1. Tl2UTe2Br2 (P-1, triclinic): r²SCAN+rVV10 electron effective mass m_e* along the a direction 4.7 m_e, electron m* at 14° relative to [01−1] 21 m_e, electron m* at 10° relative to [011] 36 m_e
2. Rh5Pt (P-62m, hexagonal), same cell size and shape as Pd5Pt: GGA-PBEsol elastic constant C33 307.0 GPa, elastic constant C44 53.51 GPa, polycrystalline Poisson's ratio ν (Hill average) 0.317, longitudinal sound velocity v_l (polycrystalline) 4.931 km s⁻¹, transverse acoustic velocity v_T in polycrystalline form 2.551 km s⁻¹, elastic Debye temperature θ_D 347.2 K
3. Y3TaB7 (Cmcm, orthorhombic): r2SCAN meta-GGA enthalpy of formation -0.7 eV atom⁻¹
4. ScAu8Zn4 (I4/mmm, tetragonal): r2SCAN meta-GGA resistivity–mean free path product along the worst axis 15.5 ×10⁻¹⁶ Ω m²
5. Au8Zn3 (C2/m, monoclinic): r2SCAN meta-GGA V/N 17 A^3/atom
6. MgAu3 (P63/mmc, hexagonal): r2SCAN meta-GGA unscreened Drude plasma frequency ħω_p 7.44 eV, smallest principal Drude plasma energy ħω_p 7.05 eV, LSPR quality factor −ε′/ε″ (λ = 633 nm) 2.7, α_s (opaque sample) 19 %, T_lum (film thickness 10 nm) 44 %, spectral width of the hyperbolic regime 0.00 eV
7. GaTa2F11 (Ibam, orthorhombic): r2SCAN meta-GGA rate of change of the band gap with pressure -635 meV/GPa, calculated ∂E_g/∂(ln V) 11.3 eV, calculated change in the smallest direct energy gap per unit volumetric strain 11.2 eV, bulk modulus of elasticity 17.8 GPa
8. Rh2GaAs (P21/c): r2SCAN meta-GGA average net Bader charge per Rh atom -0.34 e, average net Bader charge per Ga atom 0.57 e, average net Bader charge per As atom 0.12 e
9. KFe2PdBr8 (Cm, monoclinic): r²SCAN+U+rVV10 calculated energy gap 0.7 eV
10. Ta2N3F (C2/m, monoclinic), (001) slab: r2SCAN meta-GGA surface energy per unit area 0.4 J/m2
11. Ti5AlSb2 (I4/mcm): r2SCAN meta-GGA interband ε_2 at 0.5 eV 65, interband ε_2 at 0.75 eV 46, interband ε_2 at 1 eV 33, interband ε_2 at 1.25 eV 27, interband ε_2 at 1.5 eV 22, interband ε_2 at 2 eV 15
12. V5Ru6Zn (Immm, orthorhombic): r2SCAN meta-GGA n(V 3d) per atom summed over filled states 3.8, E_F-referenced center of mass of the occupied V 3d partial DOS -2.85 eV, n(Ru 4d) per atom summed over filled states 7.4, E_F-referenced center of mass of the occupied Ru 4d partial DOS -3.41 eV, n(Zn 3d) per atom summed over filled states 9.9, E_F-referenced center of mass of the occupied Zn 3d partial DOS -7.42 eV
13. Rb2AgAsS4 (P-1): r²SCAN+rVV10 B_0 21 GPa
14. Ca2Pt4AgSn3 (P-4m2, tetragonal): r2SCAN meta-GGA resistivity–mean free path product along the worst axis 24.9 ×10⁻¹⁶ Ω m²
15. BaAuF6 (C2/m): r2SCAN meta-GGA average QTAIM atomic volume of Ba 26.1 Å3, average QTAIM atomic volume of Au 13.7 Å3, average QTAIM atomic volume of F 15.6 Å3
16. LiMoO3 (R3c, rhombohedral), (10-11) slab: r2SCAN meta-GGA (remark: on the O side of (10−11), nearest to Mo and O) r2SCAN NH3(g) dissociative chemisorption barrier 0.00 eV, r2SCAN activation energy for dissociation of adsorbed NH3 1.05 eV, r2SCAN TS energy for NH3 dissociation relative to the gas-phase molecule and clean surface 0 eV, NH3 dissociated-state energy with the fragments next to each other (r2SCAN meta-GGA) -0.07 eV
17. Zn2V4O9 (P-1, triclinic): r²SCAN+U calculated min. direct gap 0.19 eV
18. BiCuPtS3 (P212121), Pt on Bi's site, in the growth that favours it most: r²SCAN with HSE06 band edges (remark: further charges may be stable) formation energy in the -1 charge state with the Fermi level at the valence band maximum 1.84 eV
19. ErIrGe (Pnma): r2SCAN meta-GGA average net Bader charge per Er atom 1.64 e, average net Bader charge per Ir atom -1.43 e, average net Bader charge per Ge atom -0.21 e
20. SrLu2O4 (strontium lutetium oxide) (Cmcm, orthorhombic): HSE06 hybrid DFT calculated energy gap 4.7 eV
21. Ca3HfNb3N8 (R-3m, rhombohedral): r2SCAN meta-GGA Drude plasma energy ħΩ_p 3.04 eV, rms electron group velocity at E_F 5.25 ×10⁵ m/s, interconnect figure of merit ρλ 28.1 ×10⁻¹⁶ Ω m², smallest principal plasma frequency 2.73 eV, largest intraband plasma frequency 3.18 eV, ρλ along the most favorable axis 26.2 ×10⁻¹⁶ Ω m²
22. LiCdSBr (P3m1, trigonal): r²SCAN+rVV10 n(Cd 4d) per atom summed over filled states 10, Cd 4d-band center vs. VBM (occupied states) -7.40 eV, n(S 3p) per atom summed over filled states 5.3, S 3p-band center vs. VBM (occupied states) -1.57 eV, n(Br 4p) per atom summed over filled states 5.7, Br 4p-band center vs. VBM (occupied states) -2.52 eV
23. amorphous (SiO2)0.734(Al2O3)0.203(P2O5)0.063: r²SCAN+rVV10 (remark: a learned potential made the glass) minimum thermal conductivity κ_min at 300 K from the Cahill model 1.1 W/(m·K), Cahill–Pohl κ_min(T → ∞) 1.3 W/(m·K), v_L 6.17 km s⁻¹, shear wave velocity 3.65 km s⁻¹
24. CrNiPd2 (P4/mmm): r2SCAN meta-GGA interband ε_2 at 3 eV 12, interband ε_2 at 5 eV 6.7
25. SrCaPb2TeSe3 (Pm, monoclinic): HSE06 hybrid DFT calculated energy gap 2.0 eV
26. C10H6O4N4 (Fmmm): r²SCAN+rVV10 size of the N NMR quadrupolar coupling C_Q 4.36 MHz, highest zero-field quadrupole resonance frequency of the N nuclei 4.21 MHz
27. SrBeO2 (I-42d, tetragonal): diffusion Monte Carlo on cohesion (with LDA's fixed nodes) E_coh (DMC) 5.48 eV atom⁻¹
28. LaAgAl6 (P4/mmm, tetragonal): r2SCAN meta-GGA reflectance at 450 nm 63 %, reflectance at 550 nm 58 %, reflectance at 633 nm 55 %, reflectance at 650 nm 55 %
29. P63/mmc Ti2GaN(10-10) on I41/amd ZrSiO4(100): r²SCAN+rVV10 shortest nearest-neighbor distance across the interface 1.97 Å, potential step due to the interface dipole 0.15 eV
30. Hg3As2S6 (P-3, trigonal): r²SCAN+rVV10 net magnetic moment μ 0.0 μB/atom
31. Sm4Ge3S12 (R3c, rhombohedral): r2SCAN meta-GGA vib. free energy (50 K) 38 meV/atom, vib. free energy (100 K) 34 meV/atom, vib. free energy (200 K) 16 meV/atom, vib. free energy (298 K) -11 meV/atom, vib. free energy (600 K) -137 meV/atom, vib. free energy (1000 K) -363 meV/atom
32. Li6Mg (R-3, rhombohedral), (02-21) slab: r2SCAN meta-GGA surface energy per unit area 0.6 J/m2